Calculated properties

TlVAsO<sub>6</sub> in C2, #5 by hybrid DFT (HSE06) -> computed energy gap 1.7 eV
LaAcN2 in #166 by DFT (r2SCAN) -> Ac 5f electron count per atom (filled states) 0.4, mean energy of the filled actinium 5f states measured from the valence band edge -2.40 eV, N 2p electron count per atom (filled states) 4.0, mean energy of the filled nitrogen 2p states measured from the valence band edge -1.38 eV
Mg<sub>2</sub>PdAu<sub>6</sub> in C2/m, #12 by DFT (r2SCAN) -> interband ε<sub>2</sub> at 0.5 eV 96, interband ε<sub>2</sub> at 0.75 eV 62, interband ε<sub>2</sub> at 1 eV 38, interband ε<sub>2</sub> at 1.25 eV 22, interband ε<sub>2</sub> at 1.5 eV 17, interband ε<sub>2</sub> at 2 eV 9.9
ZrGe(001) (Pnma)/AgGaTe<sub>2</sub>(110) (I-42d) by r2SCAN+rVV10 -> minimum interfacial distance 2.62 angstrom, interfacial dipole energy -0.63 eV
Tl<sub>2</sub>MnSnCl<sub>6</sub> in R-3, #148 by r2SCAN+U+rVV10 -> EFG V<sub>zz</sub> (Tl) 5.52 ×10²¹ V/m², asymmetry parameter η of the Tl EFG tensor 0.00, EFG V<sub>zz</sub> (Mn) 0.33 ×10²¹ V/m², asymmetry parameter η of the Mn EFG tensor 0.01, abs(C<sub>Q</sub>) for Mn 2.65 MHz, highest pure quadrupole resonance frequency of manganese 0.796 MHz
Hf<sub>2</sub>NbZn in P4/mmm, #123 by DFT (r2SCAN) -> volume-normalized absorption cross section of a small nanosphere in water (400–700 nm) 14 μm²/μm³, volume-normalized absorption cross section of a small nanosphere in water (700–1350 nm) 6.1 μm²/μm³
Pd<sub>3</sub>H<sub>2</sub> in R-3c, #167 by DFT (r2SCAN) -> incompressibility 134 GPa
Cs<sub>2</sub>AgVSe<sub>4</sub> in Fddd, #70 by r2SCAN+rVV10 -> crystallographic density D<sub>x</sub> 4.64 g/cm3, E<sub>hull</sub> (compound itself excluded from the hull) -25 meV atom⁻¹, E<sub>coh</sub> per atom 3.61 eV per atom
SrSnTe<sub>3</sub> in Pnma, #62 by r2SCAN+rVV10 -> DOS at E<sub>F</sub> with SOC 0.29 per eV per atom
RhCo<sub>4</sub> in I4/mmm, #139 by MACE-MPA-0 (machine-learned potential) -> G<sub>VRH</sub> 103.7 GPa, aggregate Young's modulus Y (VRH) 267.4 GPa, elastic stiffness coefficient c<sub>11</sub> 360.8 GPa, elastic stiffness coefficient c<sub>12</sub> 89.87 GPa, elastic stiffness coefficient c<sub>13</sub> 180.7 GPa, elastic stiffness coefficient c<sub>33</sub> 275.9 GPa
KV<sub>2</sub>Br<sub>6</sub> in C2/m, #12 by r2SCAN+U+rVV10 -> total magnetic moment per atom 0.6 μB per atom
Sc<sub>3</sub>Cu<sub>4</sub>Zn<sub>2</sub> in C2/m, #12 by DFT (r2SCAN) -> single-crystal elastic constant C46 -16.0 GPa
Ta<sub>3</sub>Ru<sub>4</sub>Al in Cmmm, #65 by DFT (r2SCAN) -> computed energy gap 0.0 eV
La<sub>6</sub>Al<sub>2</sub>O in Fm-3m, #225 by DFT (r2SCAN) -> ΔH<sub>f</sub> -0.8 eV per atom
CsLuTeSe in R3m, #160 by DFT (LDA) -> electron effective mass m* 0.44 m₀
GeMoO<sub>4</sub> in P2/c, #13 by DFT (r2SCAN) -> ΔH<sub>f</sub> -1.9 eV per atom
KHgBrF<sub>2</sub> in P2<sub>1</sub>/m, #11 by r2SCAN + SOC -> electronic band gap at the r2SCAN+SOC level 2.70 eV
TaMoCo<sub>4</sub>Al<sub>2</sub> in P4/mmm, #123, biaxially strained by +1.5% in the (001) plane by MGGAC -> electronic DOS in a window of about ±0.2 eV centered on the Fermi energy 0.307 states/eV per atom, spin polarization P close to the Fermi level 95.48 %, highest spin moment of any atom 1.312 μ_B
Mg3GaAlTe4 in I-4m2 by r2SCAN+rVV10 -> ΔH<sub>f</sub> -0.7 eV per atom
Cs<sub>2</sub>LiMnBr<sub>6</sub> in P-3m1, #164 by r2SCAN+U+rVV10 -> spin polarisation of the current 100 %
Pr<sub>2</sub>Te<sub>4</sub>O<sub>11</sub> in C2/c, #15 by hybrid DFT (HSE06) (remark: without LO-TO splitting) -> highest phonon wavenumber at q = 0 (without LO–TO splitting) 813 cm^-1
CaMnP2 in #62 by DFT (r2SCAN) -> DOS at the Fermi level 0.048 per eV per atom
AlTe (aluminum monotelluride) in C2/m, #12 by r2SCAN+rVV10 -> computed monolayer bandgap E<sub>g</sub> 2.14 eV, computed monolayer direct band gap 2.27 eV, computed E<sub>g</sub> (monolayer, with SOC) 2.09 eV
n-butane (C<sub>4</sub>H<sub>10</sub>) by r2SCAN+D3(BJ) (remark: doubtful) -> electron effective mass m* 1.90 m₀
Pb<sub>6</sub>Se<sub>5</sub> in C2/m, #12 by r2SCAN+rVV10 -> single-crystal elastic constant C44 37.8 GPa, single-crystal elastic constant C55 38.6 GPa, single-crystal elastic constant C66 17.4 GPa, single-crystal elastic constant C15 -23.0 GPa, single-crystal elastic constant C25 22.8 GPa, single-crystal elastic constant C35 -0.1 GPa
Ba<sub>2</sub>Te<sub>3</sub>O<sub>10</sub> in C2/m, #12 by DFT (r2SCAN) -> energy separation between the two highest valence bands 1.18 eV
MgBr<sub>2</sub>·9H<sub>2</sub>O in C2/c, #15 by r2SCAN+rVV10 -> single-crystal elastic constant C44 9.4 GPa, single-crystal elastic constant C55 5.2 GPa, single-crystal elastic constant C66 8.6 GPa, single-crystal elastic constant C15 2.0 GPa, single-crystal elastic constant C25 -1.9 GPa, single-crystal elastic constant C35 2.0 GPa
tetragonal SiS2 in I-42d, F on S's site by r2SCAN with HSE06 band edges -> no-phonon line energy for electron trapping by the defect in charge state +1 2.16 eV, reorganization energy for electron capture by the q = +1 defect 1.75 eV, average phonon energy for electron capture in charge state +1 15 meV, lower bound on the Huang–Rhys factor S for electron capture in charge state +1 117.0, classical NMP barrier (e⁻ capture, initial charge state +1) 0.02 eV
ZnSnAs<sub>2</sub> (zinc tin arsenide) in P-4m2, #115 by HSE06 + SOC -> undoped electrical conductivity over relaxation time along the a axis at room temperature 0.00018 ×10¹⁸ per Ω m s, undoped electrical conductivity over relaxation time along the a axis at 600 K 0.038 ×10¹⁸ per Ω m s, undoped electrical conductivity over relaxation time along the a axis at 900 K 0.33 ×10¹⁸ per Ω m s, undoped electrical conductivity over relaxation time along the c axis at room temperature 0.00010 ×10¹⁸ per Ω m s, undoped electrical conductivity over relaxation time along the c axis at 600 K 0.025 ×10¹⁸ per Ω m s, undoped electrical conductivity over relaxation time along the c axis at 900 K 0.23 ×10¹⁸ per Ω m s
1T-tin diselenide, Ni<sub>Sn</sub> center, growth conditions giving the lowest defect formation energy by r2SCAN+rVV10 with HSE06 band edges -> midgap formation energy 0.61 eV
a-Al<sub>0.7</sub>P<sub>0.3</sub>O<sub>1.31</sub>N<sub>0.33</sub>/GaN insulator-semiconductor interface by dielectric-dependent PBE0 (remark: a learned potential made the glass) -> computed gate dielectric bandgap 6.821 eV
Li<sub>6</sub>Gd(BO<sub>3</sub>)<sub>3</sub> (lithium gadolinium borate) in P2<sub>1</sub>/c, #14 by DFT (r2SCAN) -> density-of-states mass of conduction electrons 41 m₀, effective density of states at the conduction band edge at room temperature 6.5e+21 per cm³, E(next same-spin CB) − E(lowest CB) 0.00 eV, m<sub>h</sub>* 2.6 m₀, density of states effective mass of holes 2.8 m₀, valence band effective density of states N<sub>v</sub> at room temperature 1.1e+20 per cm³